When Ga6PSb2As3 in #1 is calculated with r2SCAN, the volume of the unit cell (12 atoms) is 290.2 Å³. When YAcF6 in #200 is calculated with r2SCAN, the volume of the unit cell (Z = 1) is 97.84 Å³ and the volume per atom is 12.23 Å³. When SrZrO3 in R3m is calculated with MACE-MPA-0 (machine-learned potential), the volume of the unit cell (hexagonal axes) is 223.0 Å³ and the number of atoms in the cell is 15. We ran rev-vdW-DF2 on Al5N2As3 in #160 and found that its volume of the unit cell (hexagonal axes) is 534.9 Å³ and its number of formula units Z is 3. When lakargiite (calcium zirconium oxide) is calculated with optB88-vdW, the volume of the unit cell (Z = 4) is 259.6 Å³. When AuBO2 in #122 is calculated with PBEsol, the volume of the unit cell is 150.2 Å³ and the number of formula units Z is 4. When MoTaN2 in #123 is calculated with PBEsol, the volume of the unit cell (4 atoms) is 40.87 Å³. When FeCo2 in #12 is calculated with EAM (force field), the volume of the unit cell is 135.2 Å³ and the number of atoms in the cell is 12.